Computed values

| compound | space group | functional | V$_{zz}$(Ge) [×10²¹ V/m²] | Ge quadrupolar asymmetry parameter η$_{Q}$ | modulus of the germanium nuclear quadrupole coupling e²Qq/h [MHz] | highest Ge NQR frequency [MHz] | V$_{zz}$(As) [×10²¹ V/m²] | As quadrupolar asymmetry parameter η$_{Q}$ |
|---|---|---|---|---|---|---|---|---|
| Sc8Ge3AsTe4 | R-3m | r2SCAN | 0.64 | 0.38 | 3.02 | 0.498 | 0.20 | 0.00 |